DFT results

When ZnNi₄Zr (F4̄3m) is calculated with GGA-PBEsol, the unit cell volume (24 atoms) is 298.6 Å³.

When NiCo₂Ag (Pmm2) is calculated with vdW-DF-C09, the unit cell volume (4 atoms) is 48.61 Å³.

We ran PBE+U on Ga₂Fe₂Bi₂O₉ (Pbam) and found that its unit cell volume (Z = 2) is 418.5 Å³.

When Cr₂NbSe₆ (C2/m) is calculated with rVV10, the unit cell volume (18 atoms) is 391.2 Å³.

When ZnBaSi (P6₃/mmc) is calculated with LDA, the unit cell volume is 151.2 Å³, the number of atoms in the cell is 6 and the volume per atom is 25.20 Å³.

When RhCdH₆ (R3̄) is calculated with vdW-DF-C09, the unit cell volume (hexagonal axes, Z = 3) is 191.4 Å³ and the volume per atom is 7.974 Å³.

When SnCuAu₂ (P4mm) is calculated with SevenNet-l3i5 (machine-learned potential), the unit cell volume is 74.76 Å³ and the number of atoms in the cell is 4.

When Ga₃Ni₂ (P3̄m1) is calculated with GGA-PBE, the unit cell volume is 70.80 Å³, the number of formula units Z is 1 and the volume per atom is 14.16 Å³.

We ran r²SCAN on Rh₃NiSc₄ (P4/mmm) and found that its unit cell volume is 130.6 Å³ and its number of formula units Z is 1.

We ran LDA on YLu₃O₆ (Pm) and found that its unit cell volume (10 atoms) is 120.9 Å³ and its volume per atom is 12.09 Å³.

When CsMg4Bi3 (P4/mmm) is calculated with AM05, the unit cell volume (Z = 1) is 269.5 Å³.

We ran GGA-PBEsol on MoHfSi (P3m1) and found that its unit cell volume (3 atoms) is 51.96 Å³.

We ran LDA on Sn₄Ca₂Se₃S₃ (P2/m) and found that its unit cell volume is 293.5 Å³ and its number of formula units Z is 1.

When SiP₂S (Pmmn) is calculated with rev-vdW-DF2, the unit cell volume (8 atoms) is 172.0 Å³ and the volume per atom is 21.50 Å³.

When calcium difluoride (P4₂/mnm) is calculated with r²SCAN, the unit cell volume (Z = 2) is 94.98 Å³.

We ran PET-OMat-S (machine-learned potential) on RuPdNiSi6 (P3m1) and found that its unit cell volume is 134.2 Å³, its number of formula units Z is 1 and its volume per atom is 14.91 Å³.